Simulation summary

full-Heusler ZrNi2Ga(110), 6.4 Å film by r2SCAN meta-GGA -> work function 3.86 eV
CuAu II(114) by RPBE -> work function 4.57 eV
YScB4 in P6/mmm, (11-24) surface by r2SCAN meta-GGA -> work function 3.31 eV
GdAl2Si2(0001) in P-3m1, #164, outermost layer Al, subsurface Si by r2SCAN meta-GGA -> work function 4.21 eV
TaTe3(010) in Cmcm, #63 by r2SCAN+rVV10 -> work function 4.97 eV
ScHf2N3(10-10) in P-3m1, #164, 11.0 Å film by HSE06 hybrid DFT -> work function 4.23 eV
Hf3SSe2Te3, neutral S vacancy in a sheet, 36-atom cell by GGA-PBEsol (remark: doubtful) -> work function 4.73 eV
VGa(001) in P4/mmm, #123, outermost layer Ga, subsurface V by r2SCAN meta-GGA -> work function 4.77 eV
Mg2Pd5Sn in Pbam, (041) surface by r2SCAN meta-GGA -> work function 4.47 eV
HfSe in P-6m2, (10-10) surface, ending in Hf over Se by r2SCAN meta-GGA -> work function 4.56 eV
Fe4Co3(101) in I4/mmm, #139, 8.3 Å film by GGA-PBEsol -> work function 4.19 eV
Ta3Te4(60-1) in C2/m, #12, outermost layer Ta, subsurface a half layer of Te, Ta, a half layer of Te and Ta by r2SCAN meta-GGA -> work function 4.08 eV
PtCoGe in P3m1, (11-20) surface, 4.0 Å film by GGA-PBEsol -> work function 4.80 eV
B2 ErAu(110), outermost layer ErAu, subsurface ErAu by r2SCAN meta-GGA -> work function 3.45 eV
TiVW(100) in P4/nmm, #129, 9.3 Å film by GGA-PBEsol -> work function 3.89 eV
V4Rh(310) in C2/m, #12 by r2SCAN meta-GGA -> work function 4.23 eV
Ni4Bi3(021) in Cmcm, #63, no spin by r2SCAN+rVV10 -> work function 4.24 eV
Nb3B3C in Cmcm, (131) surface by r2SCAN meta-GGA -> work function 4.09 eV
Ti6NbRh5 in Immm, (011) surface by r2SCAN meta-GGA -> work function 3.59 eV
Nb11Mo in Cmmm, (010) surface, 20.8 Å film by r2SCAN meta-GGA -> work function 4.58 eV
CoNi3Si8 in Pm-3m, (110) surface, ending in CoNiSi4 over Ni2Si4 by r2SCAN meta-GGA -> work function 4.90 eV
Ca5Au3(110) in I4/mcm, #140, outermost layer Ca4Au2, subsurface Au by r2SCAN meta-GGA -> work function 2.99 eV
BaPd2Bi2 in P21/m, (001) surface, ending in Ba over Bi by r2SCAN+rVV10 -> work function 2.11 eV
Nd3Cu4Ge4(011) in Immm, #71 by GGA-PBEsol -> work function 3.47 eV